Calculated properties

With r²SCAN+rVV10, we obtain for Ga2SnSb in I-42d, #122 a cell volume V (Z = 4) of 457.4 Å³.